triclinic BaAg2SiSeS3 (P1, No. 1) was studied in r2SCAN+SOC, where its intrinsic Seebeck coefficient at 600 K equals -268 μV/K and its intrinsic Seebeck coefficient at 900 K equals -174 μV/K. Within r²SCAN, half-Heusler NbCoSb is found to have a modulus of rigidity (G) of 59 GPa and a tensile modulus of 157 GPa. Cs17Pr18AgS36 (P3m1) was studied in HSEsol, where its mean atomic volume equals 31 Å³ per atom. La2Zn6In (P-3m1) was studied in r²SCAN, where its average partial charge on lanthanum by Bader partitioning equals 1.32 e, its average partial charge on zinc by Bader partitioning equals -0.37 e and its average partial charge on indium by Bader partitioning equals -0.44 e. Tellurium-site fluorine in chalcopyrite copper aluminum ditelluride (growth conditions giving the lowest defect formation energy) was studied in r2SCAN+rVV10 with HSE06 band edges, where its defect formation energy at mid-gap equals 2.99 eV. coldwellite (Pd3Ag2S) was studied in r²SCAN, where its mean atomic volume equals 16 Å³ per atom. Within r2SCAN+rVV10, the (10-14) surface of BaSrSeS (R3m) (ending in BaSrSeS over BaSrSeS, from the bulk band edges) is found to have a surface electron affinity (EA) of 2.2 eV. rhombohedral Sc-Ru-Pd-In compound Sc4Ru2PdIn (R-3m, No. 166) was studied in r²SCAN, where its N(E_F) equals 0.36 per eV per atom. Cu2NiSiS4 (Fmm2) was studied in HSE06, where its calculated bandgap energy equals 1.1 eV. Within r²SCAN, cubic In-Ga-Bi compound InGa4Bi (F-43m, No. 216) is found to have a N(E_F) of 0.50 per eV per atom. tetragonal copper zinc titanium sulfide (Cu2ZnTiS4) (I-42m, No. 121) was studied in r²SCAN, where its effective mass of electrons in the (001) plane equals 1.0 mₑ and its electron effective mass along the c axis equals 3.0 mₑ. Within r²SCAN, La2AgAu3 (Fmmm) is found to have a reflectance (λ = 450 nm) of 48 %, a reflectance (λ = 550 nm) of 52 %, a reflectance (λ = 633 nm) of 64 % and a reflectance (λ = 650 nm) of 68 %. Within r²SCAN, tetragonal yttrium zinc selenide (Y4ZnSe3) (I4/mmm, No. 139) is found to have an elastic stiffness constant C11 of 182 GPa, an elastic stiffness constant C12 of 24.5 GPa, an elastic stiffness constant C13 of 21.1 GPa, an elastic stiffness constant C33 of 171 GPa, an elastic stiffness constant C44 of 30.3 GPa and an elastic stiffness constant C66 of 29.4 GPa. monoclinic rhodium iridium boride (RhIr5B4) (C2/m, No. 12) was studied in r²SCAN, where its modulus of rigidity (G) equals 101 GPa, its tensile modulus equals 272 GPa, its Poisson's ratio equals 0.35, its density equals 15.8 g/cm^3, its modulus of hydrostatic compression equals 304 GPa and its elastic anisotropy index Aᵁ equals 2.9. A neutral Pd-on-In antisite in Mg3Rh2PdIn3 (P-62m) (27-atom cell, from the pure elements) was studied in r²SCAN, where its defect formation energy equals 0.2 eV. Within r2SCAN+rVV10, KLi2AcAs2 (P-3m1) is found to have an effective mass of electrons in the (001) plane of 0.55 mₑ and an electron effective mass along the c axis of 2.5 mₑ. rhombohedral tin antimonide (SnSb4) (R-3m, No. 166) (NM calculation) was studied in r2SCAN+rVV10, where its heat of formation equals 0.0 eV/atom. Within r²SCAN, monoclinic ytterbium selenite fluoride (P2_1/c, No. 14) is found to have an elastic stiffness constant C11 of 222 GPa, an elastic stiffness constant C12 of 34.2 GPa, an elastic stiffness constant C13 of 35.0 GPa, an elastic stiffness constant C22 of 113 GPa, an elastic stiffness constant C23 of 33.5 GPa and an elastic stiffness constant C33 of 143 GPa. A cadmium monovacancy in orthorhombic ordered CdTe0.75S0.25 (Pmn2_1, No. 31) (site 4b, x/a = 0.23, y/b = 0.68, z/c = 0.0) was studied in r2SCAN+rVV10 with HSE06 band edges (remark: further charges may be stable), where its ε(-/2-) − E_v equals 0.81 eV and its E_c − ε(-/2-) equals 0.83 eV. Within r2SCAN+rVV10, CsCdSbS3 (P21/m) is found to have a per-atom electron population of the occupied Sb(5p) states of 2.3, a per-atom electron population of the occupied S(3p) states of 4.9 and a band center ε_3p − E_VBM of occupied S states of -1.87 eV. monoclinic titanium chromium boride (TiCrB) (C2/m, No. 12) was studied in r²SCAN, where its reflectance (λ = 450 nm) equals 54 %, its reflectance (λ = 550 nm) equals 53 %, its reflectance (λ = 633 nm) equals 55 % and its reflectance (λ = 650 nm) equals 55 %. Within r²SCAN, tetragonal ordered Ba0.75Sr0.25B6 (P4/mmm, No. 123) is found to have a N(E_F) of 0.010 per eV per atom. the Mo3In/a-ZrO2 interface was studied in r2SCAN with HSE06 band edges (remark: a learned potential made the glass; doubtful), where its p-SBH equals 3.85 eV. Within r²SCAN, ScFe2BP (I4mm) is found to have a heat of formation of -0.7 eV/atom.